Calculated properties

When GaHgSbS (R3m, no. 160) is calculated with DFT (r2SCAN), the bulk modulus K is 52 GPa. We ran PET-OMat-S (machine-learned potential) on Rh5Fe3 (P4/mmm, no. 123) and found that its bulk modulus K is 78 GPa. When NiIrSi2 (Pmc21) is calculated with DFT (r2SCAN), the bulk modulus K is 202 GPa. We ran DFT (r2SCAN) on Zn3Ni2Ti3 (P-62m, no. 189) and found that its bulk modulus K is 137 GPa. When Ir3Ca2Si (R-3m, no. 166) is calculated with DFT (r2SCAN), the bulk modulus K is 160 GPa. We ran DFT-PBEsol on GaAlIn2SbAs3 (Cm, no. 8) and found that its bulk modulus K is 57 GPa. We ran DFT (r2SCAN) on V5Cr4Ga (P4/mmm) and found that its bulk modulus K is 124 GPa. We ran DFT (r2SCAN) on CaNi4As2 (P42/mnm) and found that its bulk modulus K is 142 GPa. When Ga2SiTe (I-42d, no. 122) is calculated with r²SCAN+rVV10, the bulk modulus K is 59 GPa. We ran DFT (r2SCAN) on EuPdSn (Pnma) and found that its bulk modulus K is 73 GPa. When GaMg2Sc (P4/mmm, no. 123) is calculated with DFT (r2SCAN), the bulk modulus K is 60 GPa. We ran DFT (r2SCAN) on Al2PtPdZr2 (P-6m2, no. 187) and found that its bulk modulus K is 143 GPa. When W4VB3 (P4/mbm, no. 127) is calculated with DFT (r2SCAN), the bulk modulus K is 340 GPa. When Mo5VGe2 (P-4m2, no. 115) is calculated with DFT (r2SCAN), the bulk modulus K is 245 GPa. When InRh2Y2 (P4/mbm, no. 127) is calculated with DFT (r2SCAN), the bulk modulus K is 104 GPa. When Mg5Sc4 (I4/mmm, no. 139) is calculated with DFT (r2SCAN), the bulk modulus K is 48 GPa. We ran r²SCAN+U on NaCo(SO4)F·2H2O (P2_1/m, no. 11) and found that its bulk modulus K is 47 GPa. When MnY6Si2S14 (P3, no. 143) is calculated with DFT (r2SCAN), the bulk modulus K is 72 GPa. When CsZn4(BO3)(PO4)2 (P21/m) is calculated with DFT (r2SCAN), the bulk modulus K is 49 GPa. We ran DFT (r2SCAN) on PdHgP2O7 (C2/c, no. 15) and found that its bulk modulus K is 43 GPa. When AlNbZrC (P-6m2, no. 187) is calculated with DFT-PBEsol, the bulk modulus K is 160 GPa. When Hf2Ti3C4 (C2/m) is calculated with DFT (r2SCAN), the bulk modulus K is 202 GPa. When Al5MoTi2 (Pmmm, no. 47) is calculated with MACE-MPA-0 (machine-learned potential), the bulk modulus K is 138 GPa. Measurements on LiTaO3 (trigonal, R3c) find a bulk modulus of 126.36 GPa (298 K, adiabatic, Hill average of single-crystal elastic constants). We ran DFT (r2SCAN) on LiTaO3 (R-3c) and found that its bulk modulus K is 165 GPa. When Sc2Mg2Cu (I4/mmm) is calculated with DFT (r2SCAN), the bulk modulus K is 58 GPa. When Ca3Au8Ga3 (C2/m) is calculated with DFT (r2SCAN), the bulk modulus K is 88 GPa. We ran DFT (r2SCAN) on TiSn2 (Fddd) and found that its bulk modulus K is 72 GPa. When AlZr2CsSiTe2 (I-4m2, no. 119) is calculated with r²SCAN+rVV10, the bulk modulus K is 61 GPa. When NiVGe (Pnma, no. 62) is calculated with DFT (r2SCAN), the bulk modulus K is 156 GPa. We ran DFT (r2SCAN) on CaFeOSe (Pnma) and found that its bulk modulus K is 65 GPa. When B4N3P (Pm, no. 6) is calculated with PET-MAD-S 1.6+D3(BJ) (machine-learned potential), the bulk modulus K is 273 GPa. We ran DFT (r2SCAN) on ZrNdSb (I4/mmm, no. 139) and found that its bulk modulus K is 79 GPa.